DFT results

Task: estimate the r2SCAN+rVV10 result for RbAgScBr6 in P312.
Answer: formation energy -1.36 eV atom⁻¹